{"compound": "Hf₈Pd₃Zn", "space_group": "P4/mmm, #123", "method": "r2SCAN", "states at Fermi level with spin-orbit coupling [per eV per atom]": 0.56}
{"compound": "CaBiO₃", "space_group": "R3, #146", "method": "PBEsol", "hole mass (harmonic mean over directions) [m_e]": 2.093, "shear modulus (Hill average) [GPa]": 43.18, "Young's modulus (Hill average) [GPa]": 113.0, "elastic constant C11 [GPa]": 175.2, "elastic constant C12 [GPa]": 94.36}
{"compound": "YbPdGa", "space_group": "Pnma, #62", "method": "r2SCAN", "remark": "metallic, and in good metals electrons carry most of the heat", "bulk over shear modulus": 3.79, "longitudinal sound speed [km/s]": 3.46, "transverse sound speed [km/s]": 1.53, "mean sound speed [km/s]": 1.73, "Debye temperature [K]": 191, "minimum lattice thermal conductivity [W/(m K)]": 0.50}
{"compound": "Sr₃Ir₂As₄", "space_group": "C2/m, #12", "method": "r2SCAN", "interband ε2 (0.5 eV)": 27, "interband ε2 (0.75 eV)": 22, "interband ε2 (1 eV)": 23, "interband ε2 (1.25 eV)": 17, "interband ε2 (1.5 eV)": 14, "interband ε2 (2 eV)": 11}
{"compound": "Rb₂CuTaTe₄", "space_group": "Fddd, #70", "system": "temperature: 300", "method": "r2SCAN+rVV10", "lattice thermal conductivity in its best direction at 300 K by the Boltzmann equation in r2SCAN [W/(m K)]": 0.79, "mean lattice thermal conductivity with one isotope of each element at 300 K by the Boltzmann equation in r2SCAN [W/(m K)]": 0.49, "share of the heat-carrying phonons' scattering that is by four-phonon collisions at 300 K by the Boltzmann equation in r2SCAN [%]": 14.6, "free path beyond which half of the heat is carried at 300 K by the Boltzmann equation in r2SCAN [nm]": 11.4, "lattice thermal conductivity along a at 300 K by the Boltzmann equation in r2SCAN [W/(m K)]": 0.79, "lattice thermal conductivity along b at 300 K by the Boltzmann equation in r2SCAN [W/(m K)]": 0.43}
{"compound": "AuAg₂S₂", "space_group": "I4/mmm, #139", "method": "SOGGA", "calculated band gap [eV]": 0.00}
{"compound": "Rb₂GeF₆", "space_group": "P3̄m1, #164", "method": "r2SCAN", "mean Bader basin volume (Rb) [Å³]": 23.9, "mean Bader basin volume (Ge) [Å³]": 5.5, "mean Bader basin volume (F) [Å³]": 14.5}
{"compound": "cubic (NH₄)₂TeBr₆", "method": "r2SCAN+rVV10", "volume [Å³/atom]": 17.7}
{"compound": "YInO3", "space_group": "P63cm", "system": "In 3d core level, reference: indium, in space group 139", "method": "r2SCAN", "binding energy from the valence band top [eV]": 442.60, "binding energy shift [eV]": -1.30, "initial state part of the shift [eV]": -3.01, "screening part of the shift [eV]": 1.71}
{"compound": "Sr₂P", "space_group": "Pnnm, #58", "method": "r2SCAN", "density of states within about 0.2 eV of the Fermi level [states/eV per atom]": 0.854}
{"compound": "MgB", "space_group": "Fmmm, #69", "method": "r2SCAN", "interband ε2 (0.5 eV)": 34, "interband ε2 (0.75 eV)": 36, "interband ε2 (1 eV)": 45, "interband ε2 (1.25 eV)": 37, "interband ε2 (1.5 eV)": 17, "interband ε2 (2 eV)": 6.1}
{"compound": "Ba₄Rh₃O₁₀", "space_group": "P2₁/c, #14", "method": "r2SCAN", "elastic constant (C46) [GPa]": 3.7}
{"compound": "ZnCd₂S₂Se", "space_group": "Imm2, #44", "method": "vdW-DF2", "calculated band gap [eV]": 0.45}
{"compound": "CuPt₂NiAl₄", "space_group": "Cmmm, #65", "method": "r2SCAN", "density of states within about 0.2 eV of the Fermi level [states/eV per atom]": 0.278}
{"compound": "KNaZnO2", "space_group": "C2/m", "method": "r2SCAN", "mean distance from the Na site to its 4 nearest neighbours [Å]": 2.248}
{"compound": "2D heterostructure molybdenum disulfide/platinum dioxide", "method": "r2SCAN+rVV10", "binding energy [meV/Å²]": 18.0, "spacing [Å]": 2.99, "interface dipole [eV]": -0.0824}
{"compound": "SrZrTeO₆", "space_group": "P312, #149", "method": "r2SCAN", "strongest Raman line [cm-1]": 688, "strongest Raman line percent of area": 41, "strongest Raman line efficiency [×10⁻⁹ per cm per sr]": 200, "total Raman efficiency [×10⁻⁹ per cm per sr]": 480, "mean electronic permittivity": 3.41}
{"compound": "Hg3Cd4Te6I2", "space_group": "P3m1", "method": "G0W0 with spin-orbit coupling", "calculated band gap [eV]": 1.45}
{"compound": "YOF", "space_group": "Fddd, #70", "method": "r2SCAN", "electrons per atom (filled shells, Y 4d)": 1.1, "band centre from the valence band top (filled shells, Y 4d) [eV]": -2.27, "electrons per atom (filled shells, O 2p)": 5.0, "band centre from the valence band top (filled shells, O 2p) [eV]": -1.06, "electrons per atom (filled shells, F 2p)": 5.6, "band centre from the valence band top (filled shells, F 2p) [eV]": -3.27}
{"compound": "Li₂GeVO₅(101)", "space_group": "P4/nmm, #129", "method": "r2SCAN", "adsorption energy of whole H2 in r2SCAN [eV]": -0.13}
{"compound": "BaPd8P2", "space_group": "C2/m", "method": "r2SCAN", "colour CIELAB (L*)": 79, "colour CIELAB (a*)": 0.00, "colour CIELAB (b*)": 3, "colour CIELAB (C*)": 3}
{"compound": "ScCo₄Sb₂", "space_group": "P4₂/mnm, #136", "method": "r2SCAN + spin-orbit coupling", "magnetic anisotropy constant [MJ/m³]": 1.54, "magnetic anisotropy energy [meV per magnetic atom]": 0.26, "magnetic anisotropy field [T]": 5.9, "magnetic hardness parameter": 2.13, "bound on the energy product [kJ/m³]": 85, "spin magnetisation [T]": 0.65}
{"compound": "Cs₂Rb₂IrO₄", "space_group": "C2/m, #12", "method": "r2SCAN", "energy above hull [meV/atom]": 0.0, "cohesive energy [eV/atom]": 3.71, "density [g/cm³]": 5.58, "formation energy with spin-orbit coupling [eV/atom]": -1.347}
{"compound": "BaSr₃Ni", "space_group": "Pmn2₁, #31", "method": "r2SCAN+rVV10", "site moments (Ni) [μB]": 0.16}
{"compound": "Fe₆OF₁₁", "space_group": "P1, #1", "method": "HSE06", "calculated band gap [eV]": 1.82}
{"compound": "Eu₂Rh₅B₄(001)", "space_group": "Fmmm, #69", "system": "top layer 2 B, then Eu and, on the other side, top layer 3 Rh, then 2 B", "method": "r2SCAN", "mean surface energy [J/m²]": 2.29, "mean tensile surface stress averaged over directions [N/m]": 1.0}
{"compound": "SbBrF₈", "space_group": "Pcca, #54", "method": "r2SCAN+rVV10", "quadrupole coupling size (Br) [MHz]": 1226, "highest NQR line (Br) [MHz]": 615}
{"compound": "4H-SrMnO3", "space_group": "P63/mmc", "system": "(10-10) surface, ending in half a plane of Sr2O2 over 2 O, from the bulk band edges", "method": "HSE06", "surface electron affinity [eV]": 2.15}
{"compound": "Ca₂AgBiS₄", "space_group": "Fmm2, #42", "system": "antisite Bi on the Ca sublattice", "method": "r2SCAN with HSE06 band edges", "transition level above valence band (+1/0) [eV]": 1.31, "transition level below conduction band (+1/0) [eV]": 0.00}
{"compound": "MgHgZn2Te4", "space_group": "P-4m2", "method": "PBEsol", "remark": "doubtful", "mean electronic relative permittivity": 9.293, "long-wavelength refractive index (mean over directions)": 3.049}
{"compound": "CsAgMgTe₂", "space_group": "I4̄m2, #119", "method": "r2SCAN+rVV10", "formation energy [eV/atom]": -0.94}
{"compound": "beta-Ca₃N₂", "system": "holes in the valence band", "method": "r2SCAN + spin-orbit coupling", "remark": "The undoped crystal's own electrons and holes change the coefficient by 10 μV/K or more up to 10¹⁸ per cm³ at 900 K, and the second set's often at heavier doping and lower temperature too. Those values hang on the gap, and on giving electrons and holes the same relaxation time. r2SCAN usually makes a gap too narrow. HSE06 gives these bands a gap of 1.72 eV", "Seebeck coefficient at 900 K (doping 1e+18 per cm³) [μV/K]": 635, "Seebeck coefficient at 900 K (doping 1e+19 per cm³) [μV/K]": 654, "Seebeck coefficient at 900 K (doping 1e+20 per cm³) [μV/K]": 459, "Seebeck coefficient at 900 K (doping 1e+21 per cm³) [μV/K]": 261}